DFT results

CaS₂ (space group P3̄m1)
functional: LDA
remark: doubtful: it includes the strain energy of another functional's geometry
energy per atom referenced to the Pna21 structure: 702.8 meV/atom